{"formula": "Rb2BeO2", "sg": "I4/mmm", "xc": "r2SCAN", "unit cell volume [Å³]": 208.5, "number of atoms in the cell": 10, "volume per atom [Å³]": 20.85}
{"formula": "Ca4AsCl5", "sg": "Cmmm", "xc": "r²SCAN+rVV10", "unit cell volume (20 atoms) [Å³]": 544.4}
{"formula": "Sc6Os7Al16", "sg": "Fm-3m", "xc": "r2SCAN", "unit cell volume [Å³]": 1879, "number of formula units Z": 4, "volume per atom [Å³]": 16.20}
{"formula": "wurtzite BeO", "sg": "P63mc", "xc": "r2SCAN", "unit cell volume (Z = 2) [Å³]": 27.51}
{"formula": "LaRuGeH", "sg": "P4/nmm", "xc": "r2SCAN", "unit cell volume [Å³]": 138.7, "number of formula units Z": 2}
{"formula": "β-beryllium iodide", "xc": "BEEF-vdW", "unit cell volume (Z = 32) [Å³]": 3578}
{"formula": "V2S5 (vanadium pentasulfide)", "sg": "Pmmn", "xc": "HSE06+D3(BJ)", "unit cell volume [Å³]": 328.2, "number of formula units Z": 2}
{"formula": "ordered Cd0.4Hg0.6Se", "sg": "R3m", "xc": "PBEsol+D3(BJ)", "unit cell volume (hexagonal axes, 30 atoms) [Å³]": 839.9, "volume per atom [Å³]": 28.00}